1. ordered YAlSn0.5Si0.5 [Amm2, orthorhombic]: r²SCAN first-neighbor distance r(Al–Si) 2.68 Å, first-neighbor distance r(Al–Sn) 2.85 Å, first-neighbor distance r(Y–Si) 2.98 Å, first-neighbor distance r(Y–Sn) 3.05 Å
2. SnPtNiO6 [P42nm, tetragonal]: r2SCAN+U first-neighbor distance r(Pt–O) 1.92 Å, first-neighbor distance r(Ni–O) 1.99 Å, first-neighbor distance r(Sn–O) 2.03 Å
3. Co6Fe5Ti [Cmmm, orthorhombic]: r²SCAN first-neighbor distance r(Fe–Co) 2.45 Å, first-neighbor distance r(Ti–Co) 2.50 Å
4. PdGeTeS2 [C2/m, monoclinic]: r2SCAN+rVV10 first-neighbor distance r(Ge–S) 2.21 Å, first-neighbor distance r(Pd–S) 2.38 Å, first-neighbor distance r(Pd–Te) 2.57 Å
5. BaNb2V2O11 [R-3m]: r²SCAN first-neighbor distance r(V–O) 1.64 Å, first-neighbor distance r(Nb–O) 1.90 Å, first-neighbor distance r(Ba–O) 2.82 Å
6. Fr2SnCl6 [Fm-3m]: r2SCAN+rVV10 first-neighbor distance r(Sn–Cl) 2.45 Å, first-neighbor distance r(Fr–Cl) 3.69 Å
7. Sr2Ga3 [Fdd2]: r²SCAN smallest gallium–gallium separation d_min 2.68 Å, first-neighbor distance r(Sr–Ga) 3.22 Å
8. ZnY4C2S [P-6m2, hexagonal]: r²SCAN first-neighbor distance r(Y–C) 2.51 Å, first-neighbor distance r(Y–S) 2.84 Å, first-neighbor distance r(Y–Zn) 3.17 Å
9. WUC2 [Pnma, orthorhombic]: r²SCAN first-neighbor distance r(W–C) 2.13 Å, first-neighbor distance r(U–C) 2.39 Å
10. MoTa2O6 [P-31m, trigonal]: r2SCAN+U first-neighbor distance r(Ta–O) 2.02 Å, first-neighbor distance r(Mo–O) 2.16 Å
11. Y5MgAl3 [P63/mcm]: r²SCAN first-neighbor distance r(Y–Al) 3.02 Å, first-neighbor distance r(Y–Mg) 3.22 Å, smallest yttrium–yttrium separation d_min 3.26 Å
12. GaRu3Ta2 [Cmmm, orthorhombic]: r²SCAN first-neighbor distance r(Ta–Ru) 2.66 Å, first-neighbor distance r(Ru–Ga) 2.69 Å
13. Ni16MgLa2 [R3m, rhombohedral]: r²SCAN first-neighbor distance r(Mg–Ni) 2.37 Å, smallest nickel–nickel separation d_min 2.37 Å, first-neighbor distance r(La–Ni) 2.87 Å
14. OsCa2O6 [P42/mnm, tetragonal]: r²SCAN first-neighbor distance r(Os–O) 1.84 Å, first-neighbor distance r(Ca–O) 2.28 Å
15. HfZnMgO4 [Imma, orthorhombic]: r²SCAN first-neighbor distance r(Zn–O) 1.99 Å, first-neighbor distance r(Hf–O) 2.06 Å, first-neighbor distance r(Mg–O) 2.09 Å